Computed values

At the r2SCAN level, Bi₂Fe₄O₉ (Pbam, #55) shows a cutoff MFP giving half of the total lattice thermal conductivity at room temperature by the BTE with the r2SCAN meta-GGA of 67.2 nm and a proportion of heat-carrying phonon scattering due to four-phonon interactions in an r2SCAN BTE calculation at room temperature of 11.8 %.

At the r2SCAN+rVV10 level, Cs2Tl2PdSn2Te9 (P42/mcm) shows a cutoff MFP giving half of the total lattice thermal conductivity at room temperature by the BTE with the r2SCAN meta-GGA of 3.7 nm and a proportion of heat-carrying phonon scattering due to four-phonon interactions in an r2SCAN BTE calculation at room temperature of 25.7 %.

According to r2SCAN+rVV10, GdH₂Cl (R3̄m, #166) has a cutoff MFP giving half of the total lattice thermal conductivity at room temperature by the BTE with the r2SCAN meta-GGA of 51.1 nm and a proportion of heat-carrying phonon scattering due to four-phonon interactions in an r2SCAN BTE calculation at room temperature of 4.4 %.

According to r2SCAN, Lu₂TeO₆ (lutetium tellurate) (P4₂/mnm, #136) has a cutoff MFP giving half of the total lattice thermal conductivity at room temperature by the BTE with the r2SCAN meta-GGA of 76.8 nm, an isotopically pure average lattice thermal conductivity at room temperature (r2SCAN, BTE) of 14.18 W/(m K) and a proportion of heat-carrying phonon scattering due to four-phonon interactions in an r2SCAN BTE calculation at room temperature of 4.7 %.